Nb2InB2 [Cmmm]
functional: r²SCAN+SOC
unit cell volume: 138.1 Å³
number of formula units Z: 2

CdGeN₂ [I4̄2d]
functional: PET-OMAD-S (machine-learned potential)
volume of the conventional unit cell: 208.0 Å³
number of atoms in the cell: 16
volume per atom: 13.00 Å³

Cu₂HgS₃SeSn [Cm]
functional: HSE06+D3
volume of the unit cell (Z = 2): 342.2 Å³

antifluorite Mg₂Si
functional: PET-MAD-S 1.6 (machine-learned potential)
cell volume V: 253.6 Å³
number of formula units Z: 4

AgGaS₂ [Amm2]
functional: GGA-PBEsol
volume of the conventional unit cell (32 atoms): 684.0 Å³

GaIn₃SSeTe₂ [Cm]
functional: HSE06+D3(BJ)
volume of the conventional unit cell: 472.9 Å³
number of formula units Z: 2

HfCrSi2C4 [P3m1]
functional: GGA-PBEsol
unit cell volume (Z = 1): 93.40 Å³

NiRh3Al3 [R-3]
functional: r²SCAN
unit cell volume (hexagonal axes, Z = 6): 540.5 Å³

Sc3HfZr2P6 [C2/m]
functional: GGA-PBEsol
cell volume V: 428.3 Å³
number of atoms in the cell: 24

AlFe₆Mo [P4/mmm]
functional: r²SCAN
volume of the unit cell: 98.96 Å³
number of atoms in the cell: 8
volume per atom: 12.37 Å³

Al₂MgS₄ [R3̄m]
functional: PBEsol+D3(BJ)
unit cell volume (hexagonal axes, 21 atoms): 410.6 Å³

rock-salt MgSe [Fm-3m]
functional: GGA-PBE
cell volume V: 166.8 Å³
number of atoms in the cell: 8

Ru2MoCrN4 [P-6m2]
functional: SevenNet-l3i5 (machine-learned potential)
cell volume V (8 atoms): 77.53 Å³

AlAsGaN [R3m]
functional: PET-OMAD-S (machine-learned potential)
unit cell volume (hexagonal axes): 192.5 Å³
number of formula units Z: 3

K₂Se₃ [Cmc2₁]
functional: r²SCAN
volume of the conventional unit cell (Z = 4): 619.4 Å³

C [R3̄m]
functional: rVV10
volume of the conventional unit cell (hexagonal axes): 109.0 Å³
number of atoms in the cell: 12

NiPdSi₂ [Pmn2₁]
functional: MACE-MPA-0 (machine-learned potential)
conventional cell volume: 107.9 Å³
number of atoms in the cell: 8
volume per atom: 13.48 Å³

δ-Ni₃Ta
functional: GGA-PBEsol
cell volume (Z = 2): 95.07 Å³

Sn₂TaTe₆ [C2/m]
functional: rev-vdW-DF2
unit cell volume: 552.7 Å³
number of atoms in the cell: 18

Na2CdF4 [Pbam]
functional: r²SCAN+rVV10
unit cell volume: 184.2 Å³
number of formula units Z: 2

Co₆Fe [R3̄]
functional: r²SCAN
cell volume (hexagonal axes): 229.7 Å³
number of atoms in the cell: 21

Sr4Sc4InGa3 [I4mm]
functional: r²SCAN
unit-cell volume: 711.4 Å³
number of formula units Z: 2

Pb2TiSi2O8 [P4bm]
functional: r²SCAN
volume of the unit cell (26 atoms): 369.5 Å³
volume per atom: 14.21 Å³

Ge₆MgMn₆ [P6/mmm]
functional: GGA-PBE
unit cell volume: 185.4 Å³
number of atoms in the cell: 13

ordered Mg₀.₂Cd₀.₂Zn₀.₆O [Imm2]
functional: SOGGA
cell volume V: 251.5 Å³
number of atoms in the cell: 20
volume per atom: 12.57 Å³

HfGe3O8 [C2/m]
functional: GGA-PBEsol
cell volume V (Z = 2): 244.3 Å³
volume per atom: 10.18 Å³

Cr4CN3 [Pm-3m]
functional: GGA-PBEsol
remark: not the ground state
cell volume V (Z = 1): 66.00 Å³
volume per atom: 8.251 Å³

AgKO₄P [Pccm]
functional: r²SCAN
unit cell volume (14 atoms): 243.6 Å³
volume per atom: 17.40 Å³

H₄Mn₃O₉Si₂ [P31m]
functional: GGA-PBE
volume of the unit cell: 196.0 Å³
number of formula units Z: 1

ordered InSiTe₁.₅S₁.₅ [Cm]
functional: SevenNet-l3i5+D3(BJ) (machine-learned potential)
cell volume V: 517.6 Å³
number of atoms in the cell: 20

Zr6BSi2 [P-62m]
functional: GGA-PBEsol
unit cell volume (Z = 1): 163.3 Å³
volume per atom: 18.15 Å³

AlAuO₆Ti₂ [P4/mmm]
functional: r²SCAN
unit cell volume: 109.9 Å³
number of formula units Z: 1